Computed values

Q: What does DFT-r2SCAN give for Ta substituting for Ti in Hf2TiSiC4 (P3m1) (1 in 4)?
A: The substitution energy is 0.42 eV.

Q: What does DFT-r2SCAN give for Cd substituting for Tl in Tl2ZrBr6 (C2/m) (1 in 8)?
A: The substitution energy is 1.67 eV.

Task: estimate the MACE-MPA-0 (machine-learned potential) result for Co_Ir in ZnIrMg4 (#140) (sublattice concentration 1/8).
Answer: substitution energy 1.47 eV

Q: What does rev-vdW-DF2 give for Pb_In (next to 4 P) in Ga2In2P3As (#8) (sublattice concentration 1/8) (remark: doubtful: it includes the strain energy of another functional's geometry)?
A: The substitution energy is 1.45 eV.

Task: estimate the PET-OMat-S (machine-learned potential) result for Ti_Sc in ZrCuScSe4 (#74) (sublattice concentration 1/4).
Answer: substitution energy 1.40 eV

Q: What does DFT-PBEsol give for Si substituting for N (next to 1 Al, 4 Sc and 1 Y) in YSc2AlN4 (Cmmm) (1 in 16)?
A: The substitution energy is 6.47 eV.

Task: estimate the vdW-DF2 result for Se_Si (site 3 of 3) in 6H-SiC (#186) (sublattice concentration 1/24) (remark: doubtful: it includes the strain energy of another functional's geometry).
Answer: substitution energy 6.28 eV

Task: estimate the rev-vdW-DF2 result for Y_Lu in CuLuSi (#194) (sublattice concentration 1/8) (remark: doubtful: it includes the strain energy of another functional's geometry).
Answer: substitution energy -0.26 eV

Task: estimate the rMS-RPBEl result for Ru_Rh in RhMn4Ta (#216) (sublattice concentration 1/4) (remark: doubtful: it includes the strain energy of another functional's geometry).
Answer: substitution energy 0.13 eV

Q: What does DFT-HSE06 give for Cd_Pd (next to 2 Mg, 4 Mn and 6 Pd) in Pd5Mn2Mg (#12) (sublattice concentration 1/20) (remark: doubtful: it includes the strain energy of another functional's geometry)?
A: The substitution energy is 0.77 eV.

Q: What does optB88-vdW give for La substituting for Sc in Sc2PBi (R-3m) (1 in 14) (remark: doubtful: it includes the strain energy of another functional's geometry)?
A: The substitution energy is 0.19 eV.

Q: What does TM give for Sb_Al in chalcopyrite AlCuS2 (#122) (sublattice concentration 1/8) (remark: doubtful: it includes the strain energy of another functional's geometry)?
A: The substitution energy is 3.48 eV.

Q: What does BEEF-vdW give for Cl_N in AgCoBa2N (#123) (sublattice concentration 1/6) (remark: doubtful: it includes the strain energy of another functional's geometry)?
A: The substitution energy is -0.92 eV.

Q: What does r2SCAN+SOC give for Zn substituting for Al (next to 6 Al, 3 Ta and 3 Zr) in Zr3Ta3Al2C4 (P3m1) (1 in 6)?
A: The substitution energy is 0.73 eV.

Q: What does DFT-HSE06 give for Sr substituting for Ba in Ba2Ag3GaAl4 (C222) (1 in 6)?
A: The substitution energy is -0.13 eV.

Task: estimate the DFT-HSE06 result for Os_Ru in Sn7Ru3 (#229) (sublattice concentration 1/12) (remark: doubtful: it includes the strain energy of another functional's geometry).
Answer: substitution energy 0.88 eV

Task: estimate the WC result for Zr_La (site 1 of 2) in NbTaLa2O8 (#3) (sublattice concentration 1/4) (remark: doubtful: it includes the strain energy of another functional's geometry).
Answer: substitution energy 1.93 eV

Task: estimate the mBEEF result for Si_P in Sr2PAt (#166) (sublattice concentration 1/7) (remark: doubtful: it includes the strain energy of another functional's geometry).
Answer: substitution energy 3.13 eV

Task: estimate the DFT (LDA) result for Sn_Se in cinnabar-type HgSe (#154) (sublattice concentration 1/12) (remark: doubtful: it includes the strain energy of another functional's geometry).
Answer: substitution energy 1.14 eV